Calculated properties

TiMo₃S₄Te₄ in P3m1 (uniaxial [112̄0] strain of +0.5%) was studied in rVV10 (remark: without LO-TO splitting), where its highest phonon wavenumber at q = 0 (without LO–TO splitting) equals 400 cm^-1.
Within r²SCAN and r²SCAN+rVV10, AgCu₂TaSe₄ in P4̄2m is found to have an ordinary index of refraction n_o (E ⊥ c) of 2.533 and a n (E ∥ c) of 2.412.
CuZn₂(PO₄)₂ in P1̄ was studied in r²SCAN (remark: without LO-TO splitting), where its highest phonon wavenumber at q = 0 (without LO–TO splitting) equals 1093 cm^-1.
Ti₂NbP in Cmcm was studied in r²SCAN, where its elastic stiffness constant C11 equals 283 GPa, its elastic stiffness constant C12 equals 91.9 GPa, its elastic stiffness constant C13 equals 128 GPa, its elastic stiffness constant C22 equals 316 GPa, its elastic stiffness constant C23 equals 115 GPa and its elastic stiffness constant C33 equals 289 GPa.
InAl₂BN₄ in P4̄2m was studied in r²SCAN, where its lowest optical phonon frequency at Γ (imaginary shown as negative) equals 214.9 cm^-1, its mean phonon thermal conductivity κ_ph at a temperature of 300 K equals 42.49 W m⁻¹ K⁻¹, its phonon thermal conductivity perpendicular to the c-axis at 300 K equals 45.05 W m⁻¹ K⁻¹, its c-axis lattice thermal conductivity at 300 K equals 37.37 W m⁻¹ K⁻¹ and its isotropic average of the lattice thermal conductivity tensor at 300 K in the absence of isotopic disorder equals 42.84 W m⁻¹ K⁻¹.
Within r²SCAN + SOC, Au₃ScO₆ in P1̄ (remark: The undoped crystal's own electrons and holes change the coefficient by 10 μV/K or more up to 10¹⁸ per cm³ at 900 K, and the second set's often at heavier doping and lower temperature too. Those values hang on the gap, and on giving electrons and holes the same relaxation time. r2SCAN usually makes a gap too narrow. HSE06 gives these bands a gap of 2.52 eV) is found to have a 600 K conductivity-to-relaxation-time ratio (undoped) of 7e-05 ×10¹⁸ per Ω m s and a 900 K conductivity-to-relaxation-time ratio (undoped) of 0.0071 ×10¹⁸ per Ω m s.
Within r²SCAN+rVV10, P21/c Ba3As14(010) on F-43m BN(110) is found to have a W_sep of 0.42 J/m^2, a minimum interfacial distance of 2.13 Å and an interfacial dipole of -0.36 eV.
Ni₃VTe₂Se₂ in Cmm2 was studied in r²SCAN + SOC, where its spin-only saturation magnetization μ₀M_s equals 0.17 T.
SnGe4O9 in C2 was studied in HISS, where its computed E_gap equals 5.18 eV.
Holes in Bi2O2Se in C2/c was studied in HSE06 + SOC, where its thermoelectric power (TEP) at 300 K with doping of 1e+18 per cubic centimetre equals 643 μV/K, its thermoelectric power (TEP) at 300 K with doping of 1e+19 per cubic centimetre equals 445 μV/K, its thermoelectric power (TEP) at 300 K with doping of 1e+20 per cubic centimetre equals 256 μV/K and its thermoelectric power (TEP) at 300 K with doping of 1e+21 per cubic centimetre equals 115 μV/K.
Within r²SCAN+rVV10, against HSE06's band edges, Tl on Mg's site in Mg3HgTe4 in P-43m is found to have a donor depth below E_c of 0.68 eV, an energy separation between the deepest defect level and the nearest band edge of 0.68 eV, a defect PL peak position of 0.95 eV and a classical carrier capture barrier ΔE_b of 0.65 eV.
Cs₂BiTe₃ in Cmcm was studied in r²SCAN+rVV10, where its Fermi-level density of states equals 0.11 per eV per atom.
CeNiAl₄ in Cmcm was studied in r²SCAN, where its G equals 69.1 GPa, its elastic modulus equals 164 GPa, its transverse contraction ratio equals 0.19, its density ρ equals 4.80 g/cm³, its hydrostatic bulk modulus equals 87.4 GPa and its A_U equals 0.19.
The (001) surface of AgMgSn₂Te₄ in P2/m (half a plane of AgSn termination above Te) was studied in r²SCAN+rVV10, where its isotropic part of the surface stress tensor (positive for tension) equals -0.4 N/m.
Within r²SCAN+rVV10 with HSE06 band edges, vanadium (110) on top of Sr-terminated strontium hafnate (010) is found to have an electron barrier height of 1.29 eV.
Within HSE, AlInGa₂S₄Se₂ in P1 (uniaxial strain ∥ [010]: +2.4%, transverse dimensions constant) is found to have a lowest optical phonon frequency at Γ (imaginary shown as negative) of 46.62 cm^-1.
VBr2 in P-3m1 was studied in r²SCAN+U+rVV10, where its V RMS displacement per axis at 298 K equals 0.108 Å and its Br RMS displacement per axis at 298 K equals 0.112 Å.
Within r²SCAN+rVV10, Mg₃BiSb in P1̄ is found to have an E_above_hull of 20 meV/atom, an atomization energy per atom of 2.54 eV per atom, a density ρ of 4.44 g/cm³ and a formation energy per atom including spin-orbit coupling of -0.368 eV per atom.
Ca₂IrAu₃Ga₄ in P4̄m2 was studied in r²SCAN, where its EFG V_zz (Ca) equals 0.85 ×10²¹ V/m², its EFG asymmetry parameter η at the Ca site equals 0.57, its Ca quadrupolar coupling constant C_Q (absolute value) equals 0.836 MHz and its highest ν_NQR(Ca) equals 0.173 MHz.
An aluminum-on-magnesium substitution in MgHg₂S₃ in Imm2 was studied in r²SCAN+rVV10 with HSE06 band edges, where its (0/1+) defect level below the bottom of the conduction band equals 0.01 eV.
Within r²SCAN, BaTiPoO6 in P-31c is found to have an E_above_hull of 57 meV/atom, an atomization energy per atom of 5.08 eV per atom, a density ρ of 5.66 g/cm³ and a formation energy per atom including spin-orbit coupling of -2.123 eV per atom.
Within r²SCAN+rVV10, Pd₂Se₃ in Pmmn is found to have a n(Pd 4d) per atom summed over filled states of 9.0, a VBM-referenced center of mass of the occupied Pd 4d partial DOS of -3.14 eV, a n(Se 4p) per atom summed over filled states of 4.2 and a VBM-referenced center of mass of the occupied Se 4p partial DOS of -3.89 eV.
NaErS₂ (0001) [R3̄m] covered by zirconium silicate (100) [I4₁/amd] was studied in r²SCAN+rVV10, where its W_sep equals 0.343 J/m^2, its minimum interfacial distance equals 2.35 Å and its interfacial dipole equals 0.581 eV.
Within r²SCAN+U+rVV10, TlNiSbCl₆ in P312 is found to have a formation enthalpy of -1.00 eV per atom.
Within r²SCAN, SrMgPd₂Zn in I4̄m2 is found to have a G of 22.9 GPa, an elastic modulus of 61.9 GPa, a transverse contraction ratio of 0.35, a density ρ of 6.24 g/cm³, a hydrostatic bulk modulus of 68.4 GPa and an A_U of 0.44.
Within GGA-PBEsol, Nb5Ni2 in I4/mmm is found to have a bulk elastic modulus of 194 GPa.
Within r²SCAN, ZrNiZn₁₁ in C2/m is found to have a first-neighbor distance r(Ni–Zn) of 2.47 Å, a first-neighbor distance r(Zn–Zn) of 2.49 Å and a first-neighbor distance r(Zr–Zn) of 3.00 Å.
Within r²SCAN, La₃BiO₇ in Cmcm is found to have a bulk elastic modulus of 120 GPa.
Within r²SCAN, Pt₆B in Fddd is found to have a Fermi-level DOS including spin-orbit effects of 0.86 per eV per atom and an atomization energy per atom with SOC of 5.38 eV per atom.
copper indium diselenide (101) [I4̄2d] on a copper aluminum diselenide (101) [I4̄2d] substrate was studied in r²SCAN+rVV10 (remark: not checked against measurements), where its barrier height for holes going from CuInSe₂ to CuAlSe₂ equals 0.18 eV and its barrier height for electrons going from CuAlSe₂ to CuInSe₂ equals -1.32 eV.
Within r²SCAN, Sc4Bi3Te in Cmmm is found to have a T_c using a Morel–Anderson pseudopotential μ* of 0.10 of 0.00 K and a T_c using a Morel–Anderson pseudopotential μ* of 0.16 of 0.00 K.
Within rev-vdW-DF2, K₃BAs₂ in C2/c is found to have an average volume per atom of 30.5 Å^3/atom.